Simulation summary

1. HgSnS3 in P2_1/m, carriers: holes, per-atom: 0.1: PBEsol superconducting T_c at 0.1 holes/atom 0.4 K, anisotropic T_c at a doping of 0.1 holes per atom 0.5 K, λ at 0.1 holes/atom 0.47, logarithmically averaged phonon frequency ω_ln for hole doping of 0.1 per atom 4.8 meV